First-principles data

Q: What does r2SCAN+rVV10 give for rock-salt NbN(100)/tetragonal BAsO4(100) (remark: this method failed a lab check: work of separation)?
A: The work of separation is 2.00 J/m².